Computed values

Crystal	Space group	Theory	Result
Mn$_2$TaSe$_6$	C2/m	r2SCAN+rVV10	shear modulus 21.9 GPa; Young's modulus 54.8 GPa; Poisson ratio 0.25; density 6.44 g/cm³; hydrostatic bulk modulus 31.8 GPa; universal anisotropy index 2.5
Ag2CdGeS4	Pna21	r²SCAN	band gap's slope at 300 K -0.28 meV/K; band gap's zero point shift -99 meV; band gap's shift at 300 K -141 meV; band gap's change from 0 to 300 K -42 meV; mean electronic permittivity 6.30